Computed values

Q: What does DFT-r2SCAN give for MgTi₂Ir₂CuAl₂ in P4̄m2?
A: The energy above the hull (EAH) is 43 meV atom⁻¹, the cohesion energy is 5.26 eV atom⁻¹, the Fermi-level density of states is 0.51 per eV per atom, the band-structure Sommerfeld coefficient γ_band is 9.68 mJ/(mol K²), the density is 8.92 g/cm3 and the E_form (SOC) is -0.706 eV atom⁻¹.

Q: What does DFT-r2SCAN give for La₂Cu₂Sn₃ in Cmcm?
A: The energy above the hull (EAH) is 28 meV atom⁻¹, the cohesion energy is 4.24 eV atom⁻¹, the Fermi-level density of states is 0.24 per eV per atom, the band-structure Sommerfeld coefficient γ_band is 3.99 mJ/(mol K²), the density is 7.42 g/cm3 and the E_form (SOC) is -0.612 eV atom⁻¹.

Task: estimate the DFT-r2SCAN result for Y₁₂Pd₆Sn in Im3̄.
Answer: energy above the hull (EAH) 22 meV atom⁻¹, cohesion energy 4.76 eV atom⁻¹, Fermi-level density of states 0.66 per eV per atom, band-structure Sommerfeld coefficient γ_band 29.6 mJ/(mol K²), density 6.10 g/cm3 and E_form (SOC) -0.689 eV atom⁻¹

Task: estimate the DFT-r2SCAN result for Pt2Mo-type VNi₂.
Answer: energy above the hull (EAH) 0.0 meV atom⁻¹, cohesion energy 4.88 eV atom⁻¹, Fermi-level density of states 0.82 per eV per atom, band-structure Sommerfeld coefficient γ_band 5.82 mJ/(mol K²) and density 8.39 g/cm3

Q: What does DFT-r2SCAN give for AuZn₆Ga₁₂ in R3̄?
A: The energy above the hull (EAH) is 70 meV atom⁻¹, the cohesion energy is 2.41 eV atom⁻¹, the Fermi-level density of states is 0.27 per eV per atom, the band-structure Sommerfeld coefficient γ_band is 12.0 mJ/(mol K²), the density is 7.06 g/cm3 and the E_form (SOC) is 0.030 eV atom⁻¹.

Task: estimate the DFT-r2SCAN result for YbPd(CO₃)₂ in P1̄.
Answer: energy above the hull (EAH) 48 meV atom⁻¹, cohesion energy 5.57 eV atom⁻¹, Fermi-level density of states 0.50 per eV per atom, band-structure Sommerfeld coefficient γ_band 11.8 mJ/(mol K²), density 5.51 g/cm3 and E_form (SOC) -1.724 eV atom⁻¹

Q: What does DFT-r2SCAN give for ScZr₄N₅ in I4/m?
A: The energy above the hull (EAH) is 5 meV atom⁻¹, the cohesion energy is 7.08 eV atom⁻¹, the Fermi-level density of states is 0.29 per eV per atom, the band-structure Sommerfeld coefficient γ_band is 6.8 mJ/(mol K²) and the density is 6.69 g/cm3.

Q: What does r²SCAN+rVV10 give for La₆AlSe₅ in C2/m?
A: The energy above the hull (EAH) is 33 meV atom⁻¹, the cohesion energy is 5.49 eV atom⁻¹, the Fermi-level density of states is 0.46 per eV per atom, the band-structure Sommerfeld coefficient γ_band is 13.0 mJ/(mol K²) and the density is 5.98 g/cm3.

Q: What does DFT-r2SCAN give for Nb3Ru3Pd2 in Pmmm?
A: The energy above the hull (EAH) is 99 meV atom⁻¹, the cohesion energy is 6.05 eV atom⁻¹, the Fermi-level density of states is 0.78 per eV per atom, the band-structure Sommerfeld coefficient γ_band is 14.72 mJ/(mol K²) and the density is 10.76 g/cm3.

Q: What does DFT-r2SCAN give for ordered Sr₀.₅Ca₀.₅NiP in P3̄m1?
A: The energy above the hull (EAH) is 30 meV atom⁻¹, the cohesion energy is 4.31 eV atom⁻¹, the Fermi-level density of states is 0.66 per eV per atom, the band-structure Sommerfeld coefficient γ_band is 4.68 mJ/(mol K²) and the density is 4.53 g/cm3.

Task: estimate the DFT-r2SCAN result for Cr₂RhN in P6̄m2.
Answer: energy above the hull (EAH) 92 meV atom⁻¹, cohesion energy 4.72 eV atom⁻¹, Fermi-level density of states 0.66 per eV per atom, band-structure Sommerfeld coefficient γ_band 6.20 mJ/(mol K²) and density 8.20 g/cm3

Task: estimate the DFT-r2SCAN result for Ti₆MnFe₅ in Immm.
Answer: energy above the hull (EAH) 0.0 meV atom⁻¹, cohesion energy 4.77 eV atom⁻¹, Fermi-level density of states 0.22 per eV per atom, band-structure Sommerfeld coefficient γ_band 6.4 mJ/(mol K²) and density 6.76 g/cm3

Task: estimate the DFT-r2SCAN result for Sc₃PtCu₂ in P3̄m1.
Answer: energy above the hull (EAH) 0.0 meV atom⁻¹, cohesion energy 4.91 eV atom⁻¹, Fermi-level density of states 0.61 per eV per atom, band-structure Sommerfeld coefficient γ_band 8.58 mJ/(mol K²), density 7.36 g/cm3 and E_form (SOC) -0.650 eV atom⁻¹

Task: estimate the DFT-r2SCAN result for CaIrZnAl in Amm2.
Answer: energy above the hull (EAH) 87 meV atom⁻¹, cohesion energy 4.14 eV atom⁻¹, Fermi-level density of states 0.38 per eV per atom, band-structure Sommerfeld coefficient γ_band 3.60 mJ/(mol K²), density 6.87 g/cm3 and E_form (SOC) -0.561 eV atom⁻¹

Q: What does DFT-r2SCAN give for Ni₅GeSb in P4/mmm?
A: The energy above the hull (EAH) is 59 meV atom⁻¹, the cohesion energy is 4.39 eV atom⁻¹, the Fermi-level density of states is 0.55 per eV per atom, the band-structure Sommerfeld coefficient γ_band is 9.03 mJ/(mol K²), the density is 8.95 g/cm3 and the E_form (SOC) is -0.152 eV atom⁻¹.

Task: estimate the DFT-r2SCAN result for Hf4MoZn3 in P4/mmm.
Answer: energy above the hull (EAH) 11 meV atom⁻¹, cohesion energy 4.66 eV atom⁻¹, Fermi-level density of states 0.50 per eV per atom, band-structure Sommerfeld coefficient γ_band 9.52 mJ/(mol K²), density 11.63 g/cm3 and E_form (SOC) -0.225 eV atom⁻¹